Compound	Space group	Functional	Result
trigonal Cs2TiNb6O18	P-3m1, trigonal	r²SCAN	electric field gradient V_zz at Cs 0.33 ×10²¹ V/m²; electric field gradient asymmetry η at the cesium nucleus 0.00; Cs quadrupolar coupling magnitude 0.028 MHz; highest-frequency Cs NQR line 0.006 MHz; electric field gradient V_zz at Ti -0.165 ×10²¹ V/m²; electric field gradient asymmetry η at the titanium nucleus 0.00
CaRuBN	P4/nmm	r²SCAN	electric field gradient V_zz at N -2.20 ×10²¹ V/m²; electric field gradient asymmetry η at the nitrogen nucleus 0.00; N quadrupolar coupling magnitude 1.09 MHz; highest-frequency N NQR line 0.816 MHz